Computed values

Calculations on KNbS3 in R3m with MACE-MPA-0+D3(BJ) (machine-learned potential) yield a unit-cell volume (hexagonal axes, 15 atoms) of 348.0 Å³ and a volume per atom of 23.20 Å³.
Calculations on PtPd$_2$Mg in P4/mmm, #123 with PET-OMAD-S (machine-learned potential) yield a unit-cell volume (Z = 1) of 59.53 Å³.